First-principles data

1. monoclinic Ir5La8Sr (space group C2/m): r²SCAN DOS(E_F) (with SOC) 0.74 per eV per atom
2. Hf2AuZn2 (space group P4/mbm): r²SCAN DOS(E_F) (with SOC) 0.46 per eV per atom
3. hexagonal Al3Ge2IrY3 (space group P-62m): r²SCAN DOS(E_F) (with SOC) 0.24 per eV per atom
4. trigonal MoNbW (space group P3m1): r²SCAN DOS(E_F) (with SOC) 0.45 per eV per atom
5. Ba2YTe3 (space group C2/m): r2SCAN+rVV10 DOS(E_F) (with SOC) 0.36 per eV per atom
6. orthorhombic CrIrTe (space group Cmcm): r2SCAN+rVV10 DOS(E_F) (with SOC) 0.47 per eV per atom
7. HfZr2Ni2Rh2As4 (space group Pm): r²SCAN DOS(E_F) (with SOC) 0.67 per eV per atom
8. tetragonal Sb3Sc2Y (space group I4/mmm): r2SCAN+rVV10 DOS(E_F) (with SOC) 0.13 per eV per atom
9. monoclinic Au6HfMn (space group C2/m): r²SCAN DOS(E_F) (with SOC) 0.34 per eV per atom
10. orthorhombic Au3GaLa2 (space group Imm2): r²SCAN DOS(E_F) (with SOC) 0.72 per eV per atom
11. orthorhombic Au2CaGa4 (space group Pnma): r²SCAN DOS(E_F) (with SOC) 0.29 per eV per atom
12. tetragonal B2Co5Mg2Pt (space group P4/mbm): r²SCAN DOS(E_F) (with SOC) 0.53 per eV per atom, atomization energy per atom with SOC 4.52 eV/atom
13. monoclinic LiPa5S8 (space group C2): r²SCAN DOS(E_F) (with SOC) 0.97 per eV per atom
14. rhombohedral LaTe2Y (space group R3m): r2SCAN+rVV10 DOS(E_F) (with SOC) 0.37 per eV per atom
15. monoclinic C3P3W2Zr4 (space group C2/c): r²SCAN DOS(E_F) (with SOC) 0.28 per eV per atom, atomization energy per atom with SOC 6.78 eV/atom
16. hexagonal C2SiSnZr4 (space group P-6m2): r²SCAN DOS(E_F) (with SOC) 0.31 per eV per atom